U3Ir3Sb4 [I-43d] by r2SCAN → J$_s$ 0.12 T, spin polarisation P(E$_F$) 11 %
BaRhF$_6$ [R$\bar{3}$, No. 148] by r2SCAN → J$_s$ 0.092 T
Pd12Pt3In [P4/mmm] by r2SCAN → J$_s$ 0.15 T, spin polarisation P(E$_F$) -33 %
CaMnO(BO$_3$) [Pnma, No. 62] by r²SCAN+U → J$_s$ 0.61 T
FrAm$_2$Cl$_8$ [C2/m, No. 12] by r²SCAN+rVV10 → J$_s$ 0.43 T, spin polarisation P(E$_F$) 100 %
CrNp$_8$S$_{17}$ [C2/m, No. 12] by r2SCAN → J$_s$ 0.57 T, spin polarisation P(E$_F$) 100 %
BaIr$_3$Zn$_2$ [P6/mmm, No. 191] by r2SCAN → J$_s$ 0.082 T, spin polarisation P(E$_F$) -57 %
C$_{10}$H$_{20}$Cl$_2$CuN$_4$O$_{10}$ [P$\bar{1}$, No. 2] by r²SCAN+rVV10 → J$_s$ 0.027 T
RbReH$_2$Cl$_8$ [P$\bar{1}$, No. 2] by r²SCAN+rVV10 → J$_s$ 0.077 T
Sc3Pu(BO3)4 [C2] by r2SCAN → J$_s$ 0.27 T
RbBa$_2$VF$_8$ [P2/m, No. 10] by r²SCAN+U → J$_s$ 0.11 T
Ba4Sr15La [P4/mmm] by r2SCAN → J$_s$ 0.013 T, spin polarisation P(E$_F$) 10 %
Sr$_3$Ce$_2$PaN$_6$ [C2/m, No. 12] by r2SCAN → J$_s$ 0.056 T, spin polarisation P(E$_F$) 99 %
Mn(SO4)2 [R3] by r²SCAN+U → J$_s$ 0.26 T
Ba$_3$Fe$_2$SnO$_9$ [P$\bar{3}$m1, No. 164] by r²SCAN+U → J$_s$ 0.48 T, spin polarisation P(E$_F$) 18 %